Simulation summary

Compound & Symmetry & Case & Theory & Remark & Result \\
\hline
Y$_5$TiP$_6$ & C2/m & - & r²SCAN & - & closest Ti–P contact distance 2.64 Å; closest Y–P contact distance 2.78 Å \\
InAs0.125P0.875/InP on GaAs0.5Sb0.5(001) & - & - & HSE06 + spin-orbit coupling & - & conduction band offset E$_c$(InP) − E$_c$(InAs$_{0.125}$P$_{0.875}$) 0.056 eV; valence band offset E$_v$(InAs$_{0.125}$P$_{0.875}$) − E$_v$(InP) 0.096 eV; calculated bandgap of InAs$_{0.125}$P$_{0.875}$ 1.235 eV; calculated bandgap of InP 1.387 eV \\
Li2Pt2Zn3Al & P-4m2 & - & r²SCAN & - & Pt 5d electron count per atom (filled states) 9.3; occupied Pt 5d band centre relative to E$_F$ -3.75 eV; Zn 3d electron count per atom (filled states) 10; occupied Zn 3d band centre relative to E$_F$ -7.47 eV; Al 3p electron count per atom (filled states) 2.8; occupied Al 3p band centre relative to E$_F$ -3.63 eV \\
Cd$_5$V$_3$O(PO$_4$)$_6$ & C2/c & - & r²SCAN+U & - & magnetic moment per atom 0.1 μB/atom \\
Sc$_2$Pt$_2$Ga & Immm & - & HISS+SOC & - & density of states within about 0.2 eV of the Fermi energy 0.353 states/eV per atom \\
TaRu2P & Cmcm & - & r²SCAN & - & average QTAIM atomic volume of Ta 13.2 Å³; average QTAIM atomic volume of Ru 15.2 Å³; average QTAIM atomic volume of P 12.7 Å³ \\
GeSb$_2$Te$_4$ & R3m & - & r²SCAN+rVV10 & - & calculated largest spacing between adjacent energy levels near the Fermi level 0.273 eV; calculated energy separation between the highest filled and lowest empty states 0.273 eV \\
Bi$_3$Se$_4$(0001) [R$\bar{3}$m] contact to ZnS(0001)B [P6$_3$mc] [4H polytype], coincidence cell 2 & - & - & r²SCAN+rVV10 with HSE06 band edges & this method failed a lab check: a barrier's change between two metals on one substrate & n-type Schottky barrier height 0.854 eV; p-type Schottky barrier height 2.59 eV \\
Fe$_4$Ir$_2$InSi & P$\bar{4}$m2 & - & r²SCAN & - & formation energy -0.2 eV/atom \\
Sr$_3$Pt$_5$Al$_6$ & Pmmn & - & r²SCAN & - & avg. Bader charge (Sr) 1.39 e; avg. Bader charge (Pt) -2.86 e; avg. Bader charge (Al) 1.69 e \\
Sc$_5$MgIr$_4$ & P4/mmm & - & r²SCAN & - & maximum ρλ over the transport axes 22.7 ×10⁻¹⁶ Ω m² \\
SrSn2Bi & P4/mmm & - & r²SCAN+rVV10 & - & plasma energy ħω_p 6.93 eV; rms electron group velocity at E$_F$ 9.56 ×10⁵ m/s; figure of merit ρ$_{0λ}$ 10.7 ×10⁻¹⁶ Ω m²; ħω_p,min 6.30 eV; maximum Drude plasma frequency 8.06 eV; resistivity–mean free path product along the best axis 8.32 ×10⁻¹⁶ Ω m² \\
MgPd$_2$As & Cmcm & - & r²SCAN & - & calculated band gap 0.0 eV \\
BaZrGeO$_5$ & C2/c & - & r²SCAN & - & E$_{hull}$ 13 meV atom⁻¹; cohesive energy 6.18 eV/atom; D$_{calc}$ 5.26 g/cm^3 \\
HgAuTe$_5$ & R3m & - & r²SCAN+rVV10 & - & volume 28 A^3/atom \\
SmPtSn & P$\bar{6}$2m & - & r²SCAN & - & C11 189 GPa; C12 69.5 GPa; C13 86.9 GPa; C33 167 GPa; C44 62.4 GPa \\
Y$_6$N$_5$ & C2/m & - & r²SCAN & metallic, and in good metals electrons carry most of the heat & ratio of bulk to shear moduli (K/G) 1.35; longitudinal sound velocity 7.00 km/s; transverse wave speed c$_T$ 4.27 km/s; average speed of sound 4.72 km/s; T$_{Debye}$ 554 K; κ$_{ph}$,min 1.3 W m⁻¹ K⁻¹ \\
Li2MgSnSe2Te2 & C2 & - & r²SCAN & - & volume 29 A^3/atom \\
amorphous 44.9In$_2$O$_3$·26.1GeO$_2$·18.8SnO$_2$·10.1ZnO & - & - & r²SCAN+rVV10 & a learned potential made the glass & phonon heat capacity C$_v$(500 K) in the harmonic approximation 0.451 kJ/(kg K); phonon heat capacity C$_v$(600 K) in the harmonic approximation 0.465 kJ/(kg K) \\
ScRh$_4$Ge$_2$ & Pnma & - & r²SCAN & - & plasma energy ħω_p 2.07 eV; rms electron group velocity at E$_F$ 2.46 ×10⁵ m/s; figure of merit ρ$_{0λ}$ 30.4 ×10⁻¹⁶ Ω m²; ħω_p,min 1.61 eV; maximum Drude plasma frequency 2.71 eV; resistivity–mean free path product along the best axis 18.3 ×10⁻¹⁶ Ω m² \\
LaAuZnP$_2$ & P3m1 & - & DFT-LDA & - & formation energy -0.8 eV/atom \\
AgMnTe$_3$ & R$\bar{3}$ & - & r²SCAN+rVV10 & - & maximum ρλ over the transport axes 26.6 ×10⁻¹⁶ Ω m²; current spin polarization 27 % \\
W$_3$Mo & Fm$\bar{3}$m & - & r²SCAN & - & shear modulus 153 GPa; Young's modulus 395 GPa \\
TiTaO4 & I41md & - & r²SCAN+U & - & C11 484 GPa; C12 36.2 GPa; C13 157 GPa; C33 357 GPa; C44 101 GPa; C66 45.9 GPa \\
ZrTiTe & Pnma & - & r²SCAN & - & C44 70.7 GPa; C55 43.4 GPa; C66 93.8 GPa \\
Ta$_{10}$Nb & C2/m & - & r²SCAN & - & avg. Bader charge (Ta) -0.01 e; avg. Bader charge (Nb) 0.12 e \\
MgPd$_2$Al & P4/mmm & - & r²SCAN & - & shear modulus 44.2 GPa; Young's modulus 119 GPa; Poisson's ratio (μ) 0.34; D$_{calc}$ 7.31 g/cm^3; K 125 GPa; elastic anisotropy index Aᵁ 2.4 \\
TiPo & P63/mmc & - & r²SCAN & doubtful: the average over energy may be far from the value at the Fermi level itself, and can even change the other way & density of states within about 0.2 eV of the Fermi energy 0.674 states/eV per atom \\
α-Zn$_3$V$_2$O$_8$ & - & Zr-for-vanadium substitution, site fraction 1/4 & r²SCAN & - & largest atomic spin magnetic moment 0.116 Bohr magnetons \\
SnNbF$_6$ & P$\bar{1}$ & - & HSE06+D3 & - & calculated band gap 2.0 eV \\
L21 TaCo$_2$Al & - & uniaxial [110] strain of -0.75% & HSE & - & lowest optical-branch frequency at the BZ center (negative for an imaginary mode) 195.9 cm⁻¹ \\
SrZn$_2$MnF$_8$ & I$\bar{4}$ & - & r²SCAN+U shifted to the HSE06 gap & - & long-wavelength refractive index 1.50; high-frequency dielectric constant 2.27; index of refraction at 589 nm 1.51; zero-frequency electronic birefringence Δn(0) 0.008; Δn at 589 nm 0.008; ν$_d$ 79 \\